Computed values

tetragonal LaIr2SnGe (No. 129) by r2SCAN => N_5d(E_F) of La in states/(eV·La atom) 0.79, N_4f(E_F) of La in states/(eV·La atom) 0.093, N_5d(E_F) of Ir in states/(eV·Ir atom) 0.49, N_5s(E_F) of Sn in states/(eV·Sn atom) 0.064, N_5p(E_F) of Sn in states/(eV·Sn atom) 0.29, N_4s(E_F) of Ge in states/(eV·Ge atom) 0.023
monoclinic La4Sb2N2S (No. 12) by r2SCAN+rVV10 => N_5d(E_F) of La in states/(eV·La atom) 0.068, N_4f(E_F) of La in states/(eV·La atom) 0.017, N_5s(E_F) of Sb in states/(eV·Sb atom) 0.007, N_5p(E_F) of Sb in states/(eV·Sb atom) 0.23, N_2p(E_F) of N in states/(eV·N atom) 0.028, N_3p(E_F) of S in states/(eV·S atom) 0.004
rhombohedral La2IrS (No. 166) by r2SCAN+rVV10 => N_5d(E_F) of La in states/(eV·La atom) 0.77, N_4f(E_F) of La in states/(eV·La atom) 0.078, N_5d(E_F) of Ir in states/(eV·Ir atom) 0.081, N_3p(E_F) of S in states/(eV·S atom) 0.16
orthorhombic La2Sc3Si4 (No. 62) by r2SCAN => N_5d(E_F) of La in states/(eV·La atom) 0.96, N_4f(E_F) of La in states/(eV·La atom) 0.087, N_3d(E_F) of Sc in states/(eV·Sc atom) 1.18, N_3p(E_F) of Si in states/(eV·Si atom) 0.21
rhombohedral Cm2AsSe (No. 166) by r2SCAN+rVV10 => Cm 6d partial density of states at the Fermi level per eV per Cm atom 0.53, Cm 5f partial density of states at the Fermi level per eV per Cm atom 0.19, N_4s(E_F) of As in states/(eV·As atom) 0.002, N_4p(E_F) of As in states/(eV·As atom) 0.068, N_4p(E_F) of Se in states/(eV·Se atom) 0.060
tetragonal TaCuZn (No. 107) by r2SCAN => N_5d(E_F) of Ta in states/(eV·Ta atom) 0.93, N_3d(E_F) of Cu in states/(eV·Cu atom) 0.14, N_3d(E_F) of Zn in states/(eV·Zn atom) 0.019
hexagonal Nb4InSnC2 (No. 187) by r2SCAN => N_4d(E_F) of Nb in states/(eV·Nb atom) 0.71, N_5s(E_F) of In in states/(eV·In atom) 0.030, N_5p(E_F) of In in states/(eV·In atom) 0.16, N_5s(E_F) of Sn in states/(eV·Sn atom) 0.082, N_5p(E_F) of Sn in states/(eV·Sn atom) 0.23, N_2p(E_F) of C in states/(eV·C atom) 0.095
Y4RuZn3 (Pmmm) by r2SCAN => N_4d(E_F) of Y in states/(eV·Y atom) 0.92, N_4d(E_F) of Ru in states/(eV·Ru atom) 0.38, N_3d(E_F) of Zn in states/(eV·Zn atom) 0.018
orthorhombic Ag2CdGeTe2Se2 (No. 42) by r2SCAN+rVV10 => N_4d(E_F) of Ag in states/(eV·Ag atom) 0.002, N_4d(E_F) of Cd in states/(eV·Cd atom) 0.00, N_4s(E_F) of Ge in states/(eV·Ge atom) 0.00, N_4p(E_F) of Ge in states/(eV·Ge atom) 0.00, N_5s(E_F) of Te in states/(eV·Te atom) 0.00, N_5p(E_F) of Te in states/(eV·Te atom) 0.012
monoclinic CoPt5 (No. 12) by r2SCAN => N_3d(E_F) of Co in states/(eV·Co atom) 1.19, N_5d(E_F) of Pt in states/(eV·Pt atom) 0.90
trigonal Ti2W (No. 164) by r2SCAN => N_3d(E_F) of Ti in states/(eV·Ti atom) 0.91, N_5d(E_F) of W in states/(eV·W atom) 0.61
cubic ScRuPtAl (No. 216) by r2SCAN => N_3d(E_F) of Sc in states/(eV·Sc atom) 0.082, N_4d(E_F) of Ru in states/(eV·Ru atom) 0.13, N_5d(E_F) of Pt in states/(eV·Pt atom) 0.049, N_3p(E_F) of Al in states/(eV·Al atom) 0.036
tetragonal MnPd6As (No. 123) by r2SCAN => N_3d(E_F) of Mn in states/(eV·Mn atom) 0.13, N_4d(E_F) of Pd in states/(eV·Pd atom) 0.60, N_4s(E_F) of As in states/(eV·As atom) 0.017, N_4p(E_F) of As in states/(eV·As atom) 0.28
Cu3Ga (Imm2) by r2SCAN => N_3d(E_F) of Cu in states/(eV·Cu atom) 0.094, N_4s(E_F) of Ga in states/(eV·Ga atom) 0.076, N_4p(E_F) of Ga in states/(eV·Ga atom) 0.36
orthorhombic FePSe (No. 31) by r2SCAN => N_3d(E_F) of Fe in states/(eV·Fe atom) 0.13, N_3p(E_F) of P in states/(eV·P atom) 0.044, N_4p(E_F) of Se in states/(eV·Se atom) 0.12
monoclinic La3ScMg (No. 12) by r2SCAN => N_5d(E_F) of La in states/(eV·La atom) 0.99, N_4f(E_F) of La in states/(eV·La atom) 0.11, N_3d(E_F) of Sc in states/(eV·Sc atom) 0.96
BaPtAuBi2 (P21/m) by r2SCAN+rVV10 => N_5d(E_F) of Ba in states/(eV·Ba atom) 0.24, N_5d(E_F) of Pt in states/(eV·Pt atom) 0.23, N_5d(E_F) of Au in states/(eV·Au atom) 0.081, N_6s(E_F) of Bi in states/(eV·Bi atom) 0.030, N_6p(E_F) of Bi in states/(eV·Bi atom) 0.38
rhombohedral Zr3Ni8Zn (No. 160) by r2SCAN => N_4d(E_F) of Zr in states/(eV·Zr atom) 0.51, N_3d(E_F) of Ni in states/(eV·Ni atom) 0.58, N_3d(E_F) of Zn in states/(eV·Zn atom) 0.007
orthorhombic W3O7F (No. 65) by r2SCAN+U => N_5d(E_F) of W in states/(eV·W atom) 0.26, N_2p(E_F) of O in states/(eV·O atom) 0.051, N_2p(E_F) of F in states/(eV·F atom) 0.007
Co5CuAl6 (Cmmm) by r2SCAN => N_3d(E_F) of Co in states/(eV·Co atom) 0.41, N_3d(E_F) of Cu in states/(eV·Cu atom) 0.10, N_3p(E_F) of Al in states/(eV·Al atom) 0.15
Sr8ZnBi5 (I-4) by r2SCAN+rVV10 => N_4d(E_F) of Sr in states/(eV·Sr atom) 0.12, N_3d(E_F) of Zn in states/(eV·Zn atom) 0.00, N_6s(E_F) of Bi in states/(eV·Bi atom) 0.006, N_6p(E_F) of Bi in states/(eV·Bi atom) 0.054
tetragonal NiAgZn6 (No. 123) by r2SCAN => N_3d(E_F) of Ni in states/(eV·Ni atom) 0.37, N_4d(E_F) of Ag in states/(eV·Ag atom) 0.029, N_3d(E_F) of Zn in states/(eV·Zn atom) 0.005
hexagonal Pd3Au3Ga2 (No. 189) by r2SCAN => N_4d(E_F) of Pd in states/(eV·Pd atom) 0.38, N_5d(E_F) of Au in states/(eV·Au atom) 0.14, N_4s(E_F) of Ga in states/(eV·Ga atom) 0.10, N_4p(E_F) of Ga in states/(eV·Ga atom) 0.59
tetragonal LaZrTi (No. 129) by r2SCAN => N_5d(E_F) of La in states/(eV·La atom) 1.05, N_4f(E_F) of La in states/(eV·La atom) 0.16, N_4d(E_F) of Zr in states/(eV·Zr atom) 0.83, N_3d(E_F) of Ti in states/(eV·Ti atom) 0.95